Calculated properties

We ran r²SCAN on triclinic ordered Ir₂Te₁.₂₅S₁.₇₅ in No. 1 (+1.2% (001) biaxial strain) and found that its distance from Te to its farthest first-shell neighbor is 2.645 Å and its lattice strain Δd/d_0 of the (001) planes is -0.707 %.
When Pb2Mg6Se4Te3S in Fmm2 (-2% biaxial strain in the (001) plane) is calculated with HSE06, the distance from Te to its farthest first-shell neighbor is 3.055 Å and the lattice strain Δd/d_0 of the (001) planes is 2.593 %.